Simulation summary

We ran r2SCAN+rVV10 on monoclinic TiCrS4 (space group C2/m, No. 12) and found that its magnetic moment is 0.37 μB/atom.
We ran DFT-r2SCAN on monoclinic MgBi2O4 (space group C2/m, No. 12) and found that its calculated band gap is 2.57 eV.
We ran DFT-r2SCAN on Na2HfReO6 (space group I4/m) and found that its reflectance (450 nm) is 16 %, its reflectance (550 nm) is 9 %, its reflectance (633 nm) is 4 % and its reflectance (650 nm) is 4 %.
We ran DFT-r2SCAN on cubic InCo6La12 (space group Im-3, No. 204) and found that its field gradient Vzz (La) is 7.10 ×10²¹ V/m², its field gradient's asymmetry (La) is 0.94, its quadrupole coupling size (La) is 35.3 MHz, its highest NQR line (La) is 6.85 MHz, its field gradient Vzz (Co) is -3.50 ×10²¹ V/m² and its field gradient's asymmetry (Co) is 0.01.
When cubic BiPdCa (space group F-43m, No. 216) is calculated with r2SCAN+rVV10, the interband ε2 (3 eV) is 12 and the interband ε2 (5 eV) is 8.9.
When KZr5N6 (space group P-6m2) is calculated with DFT-r2SCAN, the shear modulus is 109 GPa and the Young's modulus is 273 GPa.
We ran DFT-r2SCAN on orthorhombic AlPd4Ni (space group Cmmm, No. 65) and found that its bulk modulus is 177 GPa.
When Ba4HfN4 (space group P-1) is calculated with DFT-r2SCAN, the bulk over shear modulus is 2.80, the longitudinal sound speed is 3.63 km/s, the transverse sound speed is 1.78 km/s, the mean sound speed is 2.00 km/s, the Debye temperature is 212 K and the minimum lattice thermal conductivity is 0.50 W/(m K).
When monoclinic Zr3SSe3Te2 (space group Cm, No. 8) is calculated with rev-vdW-DF2, the volume is 26.5 Å³/atom.
We ran r2SCAN+rVV10 on Na3Bi (space group P-3c1) and found that its mean Bader basin volume (Na) is 12.4 Å³ and its mean Bader basin volume (Bi) is 83.7 Å³.
We ran DFT-HSE06 on Ta4RhFe3 (space group P4/mmm) and found that its volume is 15.2 Å³/atom.
When rhombohedral BiKSSe (space group R3m, No. 160) (ordering with R3m symmetry, 50% of pairs unlike) is calculated with DFT-r2SCAN, the electron effective mass is 0.23 m_e.
When the (001) face of monoclinic SrVP2O8 (space group C2/m, No. 12) (outermost layer a half layer of Sr, subsurface O, from the bulk band edges) is calculated with DFT-HSE06, the surface electron affinity is 2.28 eV.
When orthorhombic ordered In0.75Al0.25P0.75As0.25 (space group Amm2, No. 38) is calculated with DFT-r2SCAN (remark: without LO-TO splitting), the highest zone-center phonon is 398 cm-1.
We ran SevenNet-0+D3(BJ) (machine-learned potential) on monoclinic CdSbI (space group P2_1/m, No. 11) (remark: doubtful: the cell is unstable against strain in DFT) and found that its shear modulus (Hill average) is 4.97 GPa, its Young's modulus (Hill average) is 13.71 GPa and its Poisson's ratio (Hill average) is 0.378.
We ran AM05 on trigonal Al2Cr3MoC2 (space group P3m1, No. 156) and found that its calculated band gap is 0.00 eV.